{"compound": "Hf2S3", "space_group": "R-3", "method": "r2SCAN", "intensity reflection coefficient at 450 nm [%]": 16, "intensity reflection coefficient at 550 nm [%]": 22, "intensity reflection coefficient at 633 nm [%]": 45, "intensity reflection coefficient at 650 nm [%]": 46}
{"compound": "NbCu2", "space_group": "P6/mmm", "method": "rSCAN", "average DOS within approximately ±0.4 eV of the Fermi level [states/eV per atom]": 0.352}
{"compound": "Li4CuOsO6", "space_group": "C2", "method": "r²SCAN+U", "Cu-site Vzz [×10²¹ V/m²]": -16.0, "ηQ(Cu)": 0.02, "size of the Cu NMR quadrupolar coupling CQ [MHz]": 84.9, "maximum copper nuclear quadrupole resonance (NQR) frequency [MHz]": 42.5}
{"compound": "Pr8CoGa3", "space_group": "P63mc", "method": "r2SCAN", "partial DOS of Pr 5d states at EF per eV and Pr atom": 0.30, "partial DOS of Co 3d states at EF per eV and Co atom": 0.16, "partial DOS of Ga 4s states at EF per eV and Ga atom": 0.010, "partial DOS of Ga 4p states at EF per eV and Ga atom": 0.16}